First-principles data

With DFT-PBEsol, we obtain for Al3Si2N3O4 (I-4m2, No. 119) a volume of 8.9 Å³ per atom.